tetragonal Ga2AlSb3 (#119); PBEsol; calculated E_g 0.4 eV